Calculated properties

compound & space group & system & theory & result \\
\hline
Nb$_2$Mn$_2$Zn$_2$O$_9$ & #165 & - & r2SCAN+U & phonon contribution to the Helmholtz free energy (T = 50 K) 62 meV/atom; phonon contribution to the Helmholtz free energy (T = 100 K) 60 meV/atom; phonon contribution to the Helmholtz free energy (T = 200 K) 50 meV/atom; phonon contribution to the Helmholtz free energy (T = 298 K) 31 meV/atom; phonon contribution to the Helmholtz free energy (T = 600 K) -61 meV/atom; phonon contribution to the Helmholtz free energy (T = 1000 K) -239 meV/atom \\
Pb3Te2At2 & C2/m & - & r2SCAN shifted to the HSE06 gap+SOC & long-wavelength refractive index 4.17; ion-clamped dielectric constant 17.4; optical constant n at 589 nm 4.10; optical birefringence (λ → ∞) 0.809; refractive-index anisotropy at 589 nm 0.269; lowest photon energy with direct absorption coefficient α$_{dir}$ ≥ 1 μm⁻¹ 0.70 eV \\
AlAsO$_4$(10$\bar{1}$2) (P3$_1$21)/Al$_2$O$_3$(01$\bar{1}$2) (R$\bar{3}$c) interface, coincidence cell 3 & - & - & r2SCAN+rVV10 & minimum atom–atom distance between film and substrate 1.75 Å \\
Cu$_7$BaK$_3$S$_6$ & #12 & - & HSE06+SOC & S$_{undoped}$(600 K) -292 μV K⁻¹; S$_{undoped}$(900 K) -214 μV K⁻¹ \\
Mg$_2$SiO$_4$ (magnesium orthosilicate) & #36 & point defect Ti$_{\mathrm{Si}}$, substituted fraction x = 1/10 & r2SCAN meta-GGA & substitution energy E$_{sub}$ -1.2 eV \\
VTa$_2$N$_3$ & #190 & - & PET-OMat-S (machine-learned potential) & formation energy from the elements -1.1 eV/atom \\
Lu2Co15Ru2 & R-3m & u: 6.1, double counting: fixed, kelvin: 600 & PBEsol+DMFT at 600 K with U = 6.1 eV and a fixed double counting & magnetic-ion contribution to the states at the poorer edge of the DMFT gap (0 if there is no gap or a wide band sets it) 0.00 % \\
La$_4$SbAs$_2$Se & #10 & - & r2SCAN+rVV10 & R(450 nm) 32 %; R(550 nm) 31 %; R(633 nm) 32 %; R(650 nm) 32 % \\